DFT results

Crystal  Space group  Case  Method  Remark  Result  experimental value
C15 ScIr<sub>2</sub>  Fd-3m  -  r²SCAN  -  unscreened Drude plasma frequency ħω_p 2.89 eV; lowest bulk plasmon energy 15.29 eV; plasmonic figure of merit −ε′/ε″ at 633 nm 0.03; absorptance averaged over the solar spectrum in the opaque limit 32 %; visible light transmission (VLT) through a 10 nm film 8 %; average interband ε₂ between 800 and 2500 nm 63  -
Fe3Ge  Fm-3m  -  PBEsol  -  λ<sub>ep</sub> (minority spin) 0.34; electron–phonon transport coupling constant λ<sub>tr</sub> for minority-spin carriers 0.33  -
ordered AuAlSe<sub>0.5</sub>S<sub>1.5</sub>  Cm  at the lattice parameters of Au<sub>2</sub>Ga<sub>2</sub>SeS<sub>3</sub>  HSE06  without LO-TO splitting  ω<sub>max</sub>(Γ) 424 cm-1  -
SrAl<sub>2</sub>(PO<sub>4</sub>)<sub>2</sub>F<sub>2</sub>  P2<sub>1</sub>2<sub>1</sub>2<sub>1</sub>  at a temperature of 600 K  r²SCAN  -  a-axis lattice thermal conductivity of a single 100 nm grain 2.7 W/m-K; intragrain lattice thermal conductivity along b for a grain size of 100 nm 1.5 W/m-K; phonon thermal conductivity in the c direction inside one 100 nm grain 1.5 W/m-K  -
Pmmn RuB2(001) on I41/a NbO2(100)  -  -  r2SCAN+rVV10  -  minimum distance across the interface d<sub>min</sub> 2.07 Å; interface dipole potential -0.250 eV  -
barberiite (NH<sub>4</sub>BF<sub>4</sub>)  -  -  r2SCAN+rVV10  -  occupation n_2p per F atom 5.6; centre of gravity of the occupied F 2p states with respect to the top of the valence band -1.70 eV  -
Sr<sub>5</sub>Au<sub>4</sub>Sn  P4/mmm  -  r²SCAN  -  ω<sub>p</sub> 4.60 eV; v<sub>F</sub>,rms 6.26 ×10⁵ m/s; ρ<sub>0</sub> × λ 16.0 ×10⁻¹⁶ Ω m²; lowest free-carrier plasma energy 3.20 eV; maximum Drude plasma frequency 5.16 eV; resistivity × MFP along the best axis 12.6 ×10⁻¹⁶ Ω m²  -
GdBiO<sub>3</sub>  P2<sub>1</sub>/m  -  r²SCAN  -  atomic volume 15 Å³/atom  -
SrNbO<sub>2</sub>N  Ima2  -  HSE06 + SOC  -  intrinsic carrier concentration n<sub>i</sub> at T = 900 K 2.6e+16 cm⁻³  -
Zr<sub>5</sub>S<sub>8</sub>  C2/m  neutral missing Zr atom (site 1 of 3), zirconium-rich, 26 atoms/cell  PBEsol  -  defect formation enthalpy ΔH<sub>f</sub> 2.7 eV  -
famatinite (Cu<sub>3</sub>SbS<sub>4</sub>)  -  Pd substitutional on Sb, sublattice concentration 1/4  r²SCAN  -  energy of substitution 0.4 eV  -
Pt<sub>2</sub>Al  Pnma  under biaxial strain of +2.4% in the (010) plane  EAM (force field)  doubtful: it relaxed to a cell whose proportions differ from the given one's by over 8%  strain energy per atom 9.773 meV/atom; average in-plane stress (tensile positive) 3.958 GPa  -
Ca3Ga2Si3O12  Ia-3d  -  HSE06  -  calculated minimum direct band gap 6.51 eV; calculated E<sub>g</sub>^SOC 6.51 eV  -
ScCu<sub>2</sub>Si<sub>2</sub>  I4/mmm  -  r²SCAN  -  atomic volume 14 Å³/atom  -
BaCa<sub>2</sub>Sb<sub>2</sub>  P-3m1  -  r2SCAN and r2SCAN+rVV10  -  high-frequency relative permittivity 6.94; vibrational part of the static dielectric constant 5.59; refractive index 2.63; Δn 0.051; below-bandgap Fresnel reflectance 0.202; electronic polarizability α<sub>e</sub> 30.5 Å³ per formula unit  -
CaCO<sub>3</sub>  Ama2  -  HSE06  -  calculated band gap 6.6 eV  -
YFeAl5  P4/mmm  -  r²SCAN  -  zz component of the Y electric-field-gradient tensor in its principal axis system -1.58 ×10²¹ V/m²; electric field gradient asymmetry η at the yttrium nucleus 0.00; zz component of the Fe electric-field-gradient tensor in its principal axis system 1.78 ×10²¹ V/m²; electric field gradient asymmetry η at the iron nucleus 0.00  -
ZnIn<sub>2</sub>SeS<sub>3</sub>  P2/m  hole carriers  HSE06 + SOC  -  Seebeck coefficient (1e+18 cm⁻³ doping, 300 K) 488 μV K⁻¹; Seebeck coefficient (1e+19 cm⁻³ doping, 300 K) 292 μV K⁻¹; Seebeck coefficient (1e+20 cm⁻³ doping, 300 K) 117 μV K⁻¹; Seebeck coefficient (1e+21 cm⁻³ doping, 300 K) 56 μV K⁻¹  -
K2Li2PaSe4  C2/m  -  r2SCAN+rVV10  -  largest spin magnetic moment in an atom-centered sphere 0.98 Bohr magnetons  -
MnRh<sub>4</sub>Al<sub>3</sub>  Pmmm  -  r²SCAN  -  compression modulus 204 GPa  -
hexagonal Ga<sub>2</sub>S<sub>3</sub>  -  Sm substitutional on Ga, 6a site (0.01, 0.33, 0), most favorable growth conditions for the defect  r2SCAN with HSE06 band edges  -  defect formation energy at the valence band maximum (q = +1) 1.17 eV; defect formation energy at the valence band maximum (q = 0) 1.50 eV; defect formation energy at the valence band maximum (q = -1) 4.64 eV; defect formation energy at the valence band maximum (q = -2) 7.25 eV  -
YAu<sub>6</sub>In  Pmm2  -  r²SCAN  -  L* 85; a* value 0.00; b* 9; CIELAB chroma C* 9  -
RbKSnO<sub>3</sub>  C2/c  -  r²SCAN  -  shortest Sn–O bond length 1.94 Å; shortest K–O bond length 2.55 Å; shortest Rb–O bond length 2.93 Å  -
MgFe<sub>2</sub>PdO<sub>6</sub>  R3  -  r2SCAN+U  -  compression modulus 200 GPa  -
ordered AgInTe<sub>0.5</sub>Se<sub>1.5</sub>  C2  Co substitutional on In, at the defect's most favorable μ limit  r2SCAN+rVV10 with HSE06 band edges  -  defect formation energy at the valence band maximum (q = +2) 1.35 eV; defect formation energy at the valence band maximum (q = +1) 1.09 eV; defect formation energy at the valence band maximum (q = 0) 0.89 eV; defect formation energy at the valence band maximum (q = -1) 1.30 eV; defect formation energy at the valence band maximum (q = -2) 3.20 eV  -
body-centered cubic Zr (111)  -  -  r²SCAN  perhaps lowered by a distortion  surface energy per unit area 1.5 J/m^2  Zr (α (hcp), P63/mmc): mean surface energy 1.9 J/m²
CsKCa2Bi2  P4mm  -  TPSS  -  median energy of optical transitions 3.098 eV  -
SrAs<sub>2</sub>O<sub>6</sub>  P-31m  hole carriers  r2SCAN + SOC  The holes are so heavy that they may hop rather than move in bands, which the calculation assumes  Seebeck coefficient (1e+18 cm⁻³ doping, 600 K) 886 μV K⁻¹; Seebeck coefficient (1e+19 cm⁻³ doping, 600 K) 688 μV K⁻¹; Seebeck coefficient (1e+20 cm⁻³ doping, 600 K) 489 μV K⁻¹; Seebeck coefficient (1e+21 cm⁻³ doping, 600 K) 290 μV K⁻¹  -
RbPbLaCl<sub>6</sub>  P-31c  -  r2SCAN+rVV10  -  compression modulus 15 GPa  -
TiP on GaSb(001)  -  -  r2SCAN with HSE06 band edges  this method failed its lab check  Schottky barrier height for electrons 0.42 eV; Schottky barrier height for holes 0.12 eV  -
Ba<sub>2</sub>Pd<sub>6</sub>BSb  R-3m  -  r²SCAN  -  abs(C<sub>Q</sub>) for Pd 91.1 MHz; position of the highest-frequency peak in the palladium NQR spectrum 26.1 MHz; zz component of the B electric-field-gradient tensor in its principal axis system 0.30 ×10²¹ V/m²; electric field gradient asymmetry η at the boron nucleus 0.00; abs(C<sub>Q</sub>) for B 0.293 MHz; position of the highest-frequency peak in the boron NQR spectrum 0.146 MHz  -
Ag3F8  P21/c  Hg substituting for Ag (site 1 of 2), 8.33% Hg  PBEsol  -  a-axis length 5.039 Å; cell parameter along the b axis 11.38 Å; lattice parameter c 7.573 Å; mean distance between the dopant and its 4 nearest neighbours 2.246 Å; atomic volume change ΔΩ/Ω<sub>0</sub> 0.545 %  -